First-principles data

[r2SCAN meta-GGA] Y12Ni5Al [Immm, orthorhombic]: Vzz(Al) = 0.67 ×10²¹ V/m², quadrupole asymmetry parameter for aluminum = 0.29, modulus of the aluminum nuclear quadrupole coupling e²Qq/h = 2.39 MHz, highest Al NQR frequency = 0.706 MHz
[r2SCAN meta-GGA] Pb2SnF8 [C2/m, monoclinic]: Vzz(Pb) = 15.0 ×10²¹ V/m², quadrupole asymmetry parameter for lead = 0.97, Vzz(Sn) = -7.50 ×10²¹ V/m², quadrupole asymmetry parameter for tin = 0.00
[r2SCAN+rVV10] C5H11CoNO7S [P21, monoclinic]: Vzz(N) = -8.46 ×10²¹ V/m², quadrupole asymmetry parameter for nitrogen = 0.49, modulus of the nitrogen nuclear quadrupole coupling e²Qq/h = 4.18 MHz, highest N NQR frequency = 3.64 MHz, Vzz(Co) = -11.8 ×10²¹ V/m², quadrupole asymmetry parameter for cobalt = 0.54
[r2SCAN meta-GGA] MgTiIr4Zn2 [P4/mmm]: Vzz(Mg) = 0.10 ×10²¹ V/m², quadrupole asymmetry parameter for magnesium = 0.00, modulus of the magnesium nuclear quadrupole coupling e²Qq/h = 0.461 MHz, highest Mg NQR frequency = 0.138 MHz, Vzz(Ti) = -0.41 ×10²¹ V/m², quadrupole asymmetry parameter for titanium = 0.00